PBEsol predicts that Ga3GeCN3 (space group Pm) has a frequency of the lowest Γ-point optical mode (negative values denote imaginary frequencies) of 137.3 cm⁻¹, a mean high-frequency relative permittivity of 6.404 and a directionally averaged long-wavelength refractive index of 2.531.
r2SCAN gives Ti2RhPtGa2 (space group P-6m2) (+2.4% biaxial strain in the (0001) plane) (remark: doubtful) a frequency of the lowest Γ-point optical mode (negative values denote imaginary frequencies) of 55.76 cm⁻¹.
PET-OMat-S (machine-learned potential) predicts that Co2Fe3 (space group C2/m) (+1.2% biaxial strain in the (001) plane) has a frequency of the lowest Γ-point optical mode (negative values denote imaginary frequencies) of 147.9 cm⁻¹.
r2SCAN gives YScO4 (space group Cm) (+2% biaxial strain in the (010) plane, other dimensions held) a frequency of the lowest Γ-point optical mode (negative values denote imaginary frequencies) of 158.9 cm⁻¹, a mean high-frequency relative permittivity of 4.179 and a directionally averaged long-wavelength refractive index of 2.044.
EAM (force field) predicts that FePd5 (space group P-62m) has a frequency of the lowest Γ-point optical mode (negative values denote imaginary frequencies) of 90.22 cm⁻¹.
PBEsol gives Mg3ZnO4 (space group C2/m) a frequency of the lowest Γ-point optical mode (negative values denote imaginary frequencies) of 152.5 cm⁻¹, a lattice thermal conductivity (κxx + κyy + κzz)/3 at room temperature of 13.66 W/m-K and an average lattice thermal conductivity of the isotopically pure crystal at room temperature of 14.18 W/m-K.
HISS predicts that Co2HfSi2 (space group I4/mmm) (-2% biaxial strain in the (110) plane) has a frequency of the lowest Γ-point optical mode (negative values denote imaginary frequencies) of 145.9 cm⁻¹.
r2SCAN+rVV10 gives Ti2ZrS5Se (space group P3m1) a frequency of the lowest Γ-point optical mode (negative values denote imaginary frequencies) of 26.84 cm⁻¹.
spline MEAM (force field) predicts that open-framework Si (Si24) (+3.38% shear strain between [010] and [001]) has a frequency of the lowest Γ-point optical mode (negative values denote imaginary frequencies) of 67.25 cm⁻¹.
PET-OMat-S (machine-learned potential) predicts that Ti3NiRh2 (space group P4/mmm) has a frequency of the lowest Γ-point optical mode (negative values denote imaginary frequencies) of 69.50 cm⁻¹.
GFN1-xTB (tight binding) predicts that GeSi7 (space group Cm) (-1.6% biaxial strain in the (001) plane) has a frequency of the lowest Γ-point optical mode (negative values denote imaginary frequencies) of 77.03 cm⁻¹.
HSE06 predicts that K2VBr3F (space group Immm) (on the lattice of K2VCl3F) has a frequency of the lowest Γ-point optical mode (negative values denote imaginary frequencies) of 43.74 cm⁻¹.
PBEsol gives Mg3Ru (space group P6_3/mmc) a frequency of the lowest Γ-point optical mode (negative values denote imaginary frequencies) of 76.59 cm⁻¹, a phonon-limited basal-plane resistivity at room temperature of 39.67 μΩ-cm, a phonon-limited resistivity along the c axis at room temperature of 20.99 μΩ-cm, an electron-phonon coupling constant λ of 0.411 and an electron mean free path at room temperature of 5.663 nm.
GFN1-xTB (tight binding) predicts that tetragonal PtS (remark: doubtful: it relaxed to a cell whose proportions differ from the given one's by over 8%) has a frequency of the lowest Γ-point optical mode (negative values denote imaginary frequencies) of 75.97 cm⁻¹.
LDA gives ZnIn2Se4 (space group P-42m) (+2% biaxial strain in the (001) plane, other dimensions held) a frequency of the lowest Γ-point optical mode (negative values denote imaginary frequencies) of 53.11 cm⁻¹.